Computed values

Task: estimate the HSE06 result for the cesium silver chloride Cs2AgCl [R3m].
Answer: theoretical min. direct gap 2.250 eV